zinc-blende InAs (F-43m) was studied in DFT-PBE, where its cell volume (Z = 4) equals 235.8 Å³.